Computed values

We ran r²SCAN on monoclinic Ir8Rh2Co [C2/m] and found that its conventional cell volume (Z = 2) is 304.9 Å³.

We ran r2SCAN+rVV10 on orthorhombic CsRbMoSe4 [Pnma] and found that its unit-cell volume (28 atoms) is 953.1 Å³ and its volume per atom is 34.04 Å³.